DFT results

Within r²SCAN+rVV10, PoS2 [C2/m] is found to have an electrons per atom (filled shells, Po 6p) of 3.5, a band centre from the valence band top (filled shells, Po 6p) of -2.78 eV, an electrons per atom (filled shells, S 3p) of 4.3 and a band centre from the valence band top (filled shells, S 3p) of -3.73 eV.

Within r²SCAN+rVV10, C8H7Br3N2O3 [P-1] is found to have an electrons per atom (filled shells, N 2p) of 3.5, a band centre from the valence band top (filled shells, N 2p) of -5.88 eV, an electrons per atom (filled shells, Br 4p) of 5.0 and a band centre from the valence band top (filled shells, Br 4p) of -3.21 eV.

lithium silver bromide (LiAg5Br8) [I-4] was studied in r²SCAN+rVV10, where its electrons per atom (filled shells, Ag 4d) equals 9.8, its band centre from the Fermi level (filled shells, Ag 4d) equals -2.95 eV, its electrons per atom (filled shells, Br 4p) equals 5.5 and its band centre from the Fermi level (filled shells, Br 4p) equals -2.57 eV.

copper zinc germanide (Cu15Zn4Ge) [P4/mmm] was studied in r²SCAN, where its electrons per atom (filled shells, Cu 3d) equals 9.8, its band centre from the Fermi level (filled shells, Cu 3d) equals -3.27 eV, its electrons per atom (filled shells, Zn 3d) equals 10, its band centre from the Fermi level (filled shells, Zn 3d) equals -7.74 eV, its electrons per atom (filled shells, Ge 4s) equals 1.6 and its band centre from the Fermi level (filled shells, Ge 4s) equals -9.10 eV.